formula	space group	method	cell volume V (14 atoms) [Å³]
K$_2$Sn$_4$Se$_5$S$_3$	P1	PET-MAD-S 1.6 (machine-learned potential)	448.4